{"formula": "Ta4Rh3Pd9", "sg": "#187", "xc": "r2SCAN", "mean atomic volume [Å3/atom]": 15}